Task: estimate the r2SCAN+U result for MoO$_{12}$V$_{5}$ (I4$_{1}$md).
Answer: maximum atomic magnetic moment μ$_{max}$ 1.03 μ_B, magnetic polarization J 0.45 T, Fermi-level spin polarization magnitude 100 % and energy change from FM to the most stable non-FM ordering 13 meV per magnetic atom

Q: What does DFT-r2SCAN give for MoNbSn$_{2}$ (Cmmm)?
A: The calculated density is 6.91 g/cm³, the energy relative to competing phases is 67 meV per atom, the atomisation energy per atom is 4.67 eV atom⁻¹ and the density of states at the Fermi level is 0.35 per eV per atom.

Q: What does DFT-HSE06 give for CdLi$_{2}$Sn (F$\bar{4}$3m)?
A: The calculated band gap E$_{g}$ is 0.00 eV.

Task: estimate the MACE-MPA-0 (machine-learned potential) result for Sc2AgZn (Pmma).
Answer: wavenumber of the lowest-lying optical phonon at the Brillouin zone centre (negative if imaginary) 34.70 cm-1

Q: What does DFT-r2SCAN give for AgVWO6 (P-31c)?
A: The hole effective mass in the ab plane is 1.3 m_0 and the effective hole mass along the crystallographic c axis is 0.60 m_0.

Task: estimate the DFT-r2SCAN result for Ca$_{4}$PdSn$_{8}$ (Pmm2).
Answer: Pd 4d PDOS per atom integrated over occupied states 9.4, band center ε_4d − E$_{F}$ of occupied Pd states -3.58 eV, Sn 5s PDOS per atom integrated over occupied states 1.6, band center ε_5s − E$_{F}$ of occupied Sn states -7.01 eV, Sn 5p PDOS per atom integrated over occupied states 3.0 and band center ε_5p − E$_{F}$ of occupied Sn states -2.36 eV

Q: What does r2SCAN+rVV10 shifted to the HSE06 gap give for aluminium monotelluride (Fmm2)?
A: The refractive index at 589 nm for light polarized along a is 3.10, the refractive index along the b axis at 589 nm is 2.88 and the refractive index n in the crystallographic c direction at λ = 589 nm is 3.06.

Task: estimate the r2SCAN+U result for Ba$_{6}$Co$_{4}$O$_{15}$Y$_{2}$ (P2/c) (remark: without LO-TO splitting).
Answer: highest-frequency Γ mode without LO–TO splitting 734 cm-1

Q: What does DFT-PBEsol give for pyrite-type rhodium diselenide (Pa$\bar{3}$)?
A: The net magnetic moment μ is 0.00 μ_B/atom.

Q: What does PET-OMAD-S (machine-learned potential) give for AgPtY$_{2}$ (Fm$\bar{3}$m)?
A: The wavenumber of the lowest-lying optical phonon at the Brillouin zone centre (negative if imaginary) is 61.58 cm-1.

Task: estimate the DFT-r2SCAN result for NaInSTe (Cc).
Answer: wavenumber of the lowest-lying optical phonon at the Brillouin zone centre (negative if imaginary) 43.67 cm-1, mean electronic dielectric constant ε$_{∞}$ 5.070 and long-wavelength index of refraction (isotropic average) 2.252

Q: What does DFT-PBEsol give for the (11-20) surface of Ru2IrCo4 (R3m) (6.5 Å film)?
A: The net magnetic moment μ is 0.90 μ_B/atom.

Q: What does r2SCAN+SOC give for B$_{7}$Hf$_{3}$Mn (Cmcm)?
A: The Mn orbital moment for magnetization along the a axis is 0.068 μ_B and the orbital magnetic moment of manganese with spins along the b axis is 0.035 μ_B.

Task: estimate the r2SCAN with HSE06 band edges result for the Sb$_\text{Se}$ defect in AsRuSe (P2$_{1}$) (Wyckoff position 2a at (0.35, 0.88, 0.88), chemical potentials most favourable to the defect) (remark: further charges may be stable).
Answer: defect formation energy at mid-gap 0.50 eV

Task: estimate the DFT-r2SCAN result for LaMo$_{2}$N$_{6}$Y (Amm2) (under biaxial strain of -1.5% in the (010) plane).
Answer: wavenumber of the lowest-lying optical phonon at the Brillouin zone centre (negative if imaginary) 88.33 cm-1

Task: estimate the r2SCAN+U result for LaNi$_{5}$O$_{20}$Sr$_{9}$ (I4).
Answer: cell volume per atom 12.8 Å³ per atom